Simulation summary

A15 Mo3Sn (#223) / hybrid DFT (HSE06) / lowest optical phonon at the zone centre (negative if imaginary): 108.0 cm⁻¹